{"compound": "NbMoSe4", "space_group": "Cm", "method": "PBE+D3(BJ)", "unit cell volume [Å³]": 240.4, "number of formula units Z": 2}
{"compound": "ScGeSbTe4", "space_group": "P2", "method": "DFT (PBEsol)", "unit cell volume (14 atoms) [Å³]": 410.1, "volume per atom [Å³]": 29.29}
{"compound": "GeS (germanium(II) sulfide)", "space_group": "R3m", "method": "rev-vdW-DF2", "cell volume V (hexagonal axes, Z = 3) [Å³]": 126.6, "volume per atom [Å³]": 21.10}
{"compound": "MgHfP2", "space_group": "R-3m", "method": "DFT (PBE)", "unit cell volume (hexagonal axes) [Å³]": 227.5, "number of formula units Z": 3}
{"compound": "alpha-PbO2-type germanium oxide", "method": "DFT (r2SCAN)", "conventional cell volume [Å³]": 109.6, "number of formula units Z": 4, "volume per atom [Å³]": 9.130}
{"compound": "AuAgSn8", "space_group": "C222", "method": "optB88-vdW", "cell volume [Å³]": 529.0, "number of formula units Z": 2}
{"compound": "CoNi2Si3", "space_group": "P4/mmm", "method": "MACE-MPA-0 (machine-learned potential)", "remark": "doubtful: it relaxed to a cell whose proportions differ from the given one's by over 8%", "unit cell volume (6 atoms) [Å³]": 65.57}
{"compound": "B31 nickel monosilicide", "method": "DFT (PBE)", "unit-cell volume [Å³]": 97.71, "number of formula units Z": 4}